Calculated properties

1. trigonal InSiTe₃ (#162), holes: r2SCAN+SOC (remark: The undoped crystal's own electrons and holes change the coefficient by 10 μV/K or more up to 10¹⁸ per cm³ at 600 K and up to 10¹⁹ at 900 K, and the second set's often at heavier doping and lower temperature too. Those values, of which some even have their sign reversed, hang on the gap, and on giving electrons and holes the same relaxation time. r2SCAN usually makes a gap too narrow. HSE06 gives these bands a gap of 0.81 eV) highest power factor over relaxation time (with a coefficient of at least 100 microvolt per K, 300 K) 9.9 ×10¹⁰ W/(m K² s)
2. In2TeS2 (I41md), holes: HSE06+SOC highest power factor over relaxation time (300 K) 7.6 ×10¹⁰ W/(m K² s), highest power factor over relaxation time (600 K) 10 ×10¹⁰ W/(m K² s), highest power factor over relaxation time (900 K) 12 ×10¹⁰ W/(m K² s)
3. Cu2HgSiTe2Se2 (C2), holes: HSE06+SOC highest power factor over relaxation time (300 K) 7.7 ×10¹⁰ W/(m K² s), highest power factor over relaxation time (600 K) 28 ×10¹⁰ W/(m K² s), highest power factor over relaxation time (900 K) 50 ×10¹⁰ W/(m K² s)
4. 2H-SrNiO₃, electrons: r2SCAN+U+SOC highest power factor over relaxation time (300 K) 25 ×10¹⁰ W/(m K² s), highest power factor over relaxation time (600 K) 42 ×10¹⁰ W/(m K² s), highest power factor over relaxation time (900 K) 46 ×10¹⁰ W/(m K² s)
5. InSiP3 (Pnma), electrons: r2SCAN+SOC (remark: The undoped crystal's own electrons and holes change the coefficient by 10 μV/K or more up to 10¹⁸ per cm³ at 300 K, up to 10¹⁹ at 600 K and up to 10²⁰ at 900 K, and the second set's often at heavier doping and lower temperature too. Those values hang on the gap, and on giving electrons and holes the same relaxation time. r2SCAN usually makes a gap too narrow. HSE06 gives these bands a gap of 0.50 eV) highest power factor over relaxation time (300 K) 10 ×10¹⁰ W/(m K² s), highest power factor over relaxation time (600 K) 31 ×10¹⁰ W/(m K² s), highest power factor over relaxation time (900 K) 50 ×10¹⁰ W/(m K² s)
6. trigonal LaCuZnP₂ (#156), holes: r2SCAN+SOC (remark: The undoped crystal's own electrons and holes change the coefficient by 10 μV/K or more up to 10¹⁸ per cm³ at 300 K, up to 10¹⁹ at 600 K and up to 10²⁰ at 900 K, and the second set's often at heavier doping and lower temperature too. Those values, of which some even have their sign reversed, hang on the gap, and on giving electrons and holes the same relaxation time. r2SCAN usually makes a gap too narrow. HSE06 gives these bands a gap of 0.48 eV) highest power factor over relaxation time (with a coefficient of at least 100 microvolt per K, 300 K) 6.7 ×10¹⁰ W/(m K² s), highest power factor over relaxation time (with a coefficient of at least 100 microvolt per K, 600 K) 25 ×10¹⁰ W/(m K² s)
7. orthorhombic Ba₂YInTe₅ (#36), holes: r2SCAN+SOC (remark: The undoped crystal's own electrons and holes change the coefficient by 10 μV/K or more up to 10¹⁸ per cm³ at 900 K, and the second set's often at heavier doping and lower temperature too. Those values hang on the gap, and on giving electrons and holes the same relaxation time. r2SCAN usually makes a gap too narrow. HSE06 gives these bands a gap of 1.14 eV) highest power factor over relaxation time (300 K) 4.5 ×10¹⁰ W/(m K² s), highest power factor over relaxation time (600 K) 11 ×10¹⁰ W/(m K² s), highest power factor over relaxation time (900 K) 16 ×10¹⁰ W/(m K² s)